We ran AMSET, without screening, in r2SCAN with spin-orbit coupling on tetragonal Ga₄SnSb₂Te (I-42m, no. 121) (temperature: 600, carriers: electrons, doping: 19) and found that its Seebeck coefficient with 10¹⁹ electrons per cm³ at 600 K by AMSET is -170 μV/K.
When Ag2CdGeSe4 (I-4) (temperature: 600, bands: hse06, carriers: electrons, doping: 19) is calculated with AMSET without the carriers' screening of phonons (r2SCAN's bands fitted to HSE06's, with spin-orbit coupling), the Seebeck coefficient with 10¹⁹ electrons per cm³ at 600 K by AMSET is -143 μV/K.